{"compound": "BaPdCuAl5", "space_group": "Imm2", "method": "r2SCAN, with independent particles", "k (film, λ = 193 nm)": 1.77, "n_film(193 nm)": 0.90, "thickness giving an optical density (OD) of 3 at a wavelength of 193 nm [nm]": 64}